First-principles data

Compound, Space group, Functional, Result
cubic PuRh₃, Pm3̄m, DFT-PBE, unit cell volume 65.84 Å³; number of atoms in the cell 4; volume per atom 16.46 Å³
cubic HfFeIrIn, F4̄3m, revTPSS, unit cell volume (16 atoms) 250.8 Å³